Computed values

anosovite-type Ta3N5, P_N center, site 8f at 0 0.31 0.07, in equilibrium with the phases into which the crystal would decompose by r2SCAN with HSE06 band edges (remark: further charges may be stable) => formation energy in the +4 charge state with the Fermi level at the valence band maximum -3.53 eV, formation energy in the +3 charge state with the Fermi level at the valence band maximum -1.68 eV, formation energy in the 0 charge state with the Fermi level at the valence band maximum 3.57 eV